LiTlIBr [P63mc]
functional: r²SCAN+rVV10
electric field gradient (EFG) Vzz at iodine nuclei: -3.05 ×10²¹ V/m²
I quadrupolar asymmetry parameter ηQ: 0.00
modulus of the iodine nuclear quadrupole coupling e²Qq/h: 50.7 MHz
highest-frequency I NQR line: 15.2 MHz
electric field gradient (EFG) Vzz at bromine nuclei: 4.34 ×10²¹ V/m²
Br quadrupolar asymmetry parameter ηQ: 0.00

CsHBr2 [I4/mcm]
functional: r²SCAN+rVV10
electric field gradient (EFG) Vzz at cesium nuclei: 0.56 ×10²¹ V/m²
Cs quadrupolar asymmetry parameter ηQ: 0.00
modulus of the cesium nuclear quadrupole coupling e²Qq/h: 0.046 MHz
highest-frequency Cs NQR line: 0.010 MHz
electric field gradient (EFG) Vzz at hydrogen nuclei: 0.50 ×10²¹ V/m²
H quadrupolar asymmetry parameter ηQ: 0.00

ZrNiSb (zirconium nickel antimonide) [Pnma]
functional: r²SCAN
electric field gradient (EFG) Vzz at zirconium nuclei: -3.51 ×10²¹ V/m²
Zr quadrupolar asymmetry parameter ηQ: 0.67
modulus of the zirconium nuclear quadrupole coupling e²Qq/h: 15.0 MHz
highest-frequency Zr NQR line: 4.18 MHz
electric field gradient (EFG) Vzz at nickel nuclei: -1.69 ×10²¹ V/m²
Ni quadrupolar asymmetry parameter ηQ: 0.60

LiNb5O8 [P21/c]
functional: r²SCAN
electric field gradient (EFG) Vzz at lithium nuclei: 0.23 ×10²¹ V/m²
Li quadrupolar asymmetry parameter ηQ: 0.28
modulus of the lithium nuclear quadrupole coupling e²Qq/h: 0.224 MHz
highest-frequency Li NQR line: 0.113 MHz

SrP5 (strontium phosphide) [P2_1/m]
functional: r²SCAN
electric field gradient (EFG) Vzz at strontium nuclei: -5.16 ×10²¹ V/m²
Sr quadrupolar asymmetry parameter ηQ: 0.14
modulus of the strontium nuclear quadrupole coupling e²Qq/h: 38.1 MHz
highest-frequency Sr NQR line: 6.34 MHz

Ba2LaAl2As4 (barium lanthanum aluminum arsenide) [C2/m]
functional: r²SCAN+rVV10
electric field gradient (EFG) Vzz at barium nuclei: 1.70 ×10²¹ V/m²
Ba quadrupolar asymmetry parameter ηQ: 0.86
modulus of the barium nuclear quadrupole coupling e²Qq/h: 9.72 MHz
highest-frequency Ba NQR line: 5.43 MHz
electric field gradient (EFG) Vzz at lanthanum nuclei: 12.4 ×10²¹ V/m²
La quadrupolar asymmetry parameter ηQ: 0.14

K2Na3TlBr6 (potassium sodium thallium bromide) [C2/m]
functional: r²SCAN+rVV10
electric field gradient (EFG) Vzz at potassium nuclei: -0.89 ×10²¹ V/m²
K quadrupolar asymmetry parameter ηQ: 0.06
modulus of the potassium nuclear quadrupole coupling e²Qq/h: 1.30 MHz
highest-frequency K NQR line: 0.650 MHz
electric field gradient (EFG) Vzz at thallium nuclei: -3.81 ×10²¹ V/m²
Tl quadrupolar asymmetry parameter ηQ: 0.34

Ag3BiSe3 (silver bismuth selenide) [R3c]
functional: r²SCAN+rVV10
electric field gradient (EFG) Vzz at silver nuclei: -12.5 ×10²¹ V/m²
Ag quadrupolar asymmetry parameter ηQ: 0.68
electric field gradient (EFG) Vzz at bismuth nuclei: -17.8 ×10²¹ V/m²
Bi quadrupolar asymmetry parameter ηQ: 0.00
modulus of the bismuth nuclear quadrupole coupling e²Qq/h: 181 MHz
highest-frequency Bi NQR line: 30.2 MHz